Calculated properties

formula; case; functional; in-plane (⊥ c) lattice thermal conductivity at 300 K [W/m-K]; expt.
8H-SiC; started as P63mc (form 2); PET-OMAD-S (machine-learned potential); 395.5; SiC (α, P63mc): thermal conductivity 490 W/(m K) (in the basal plane)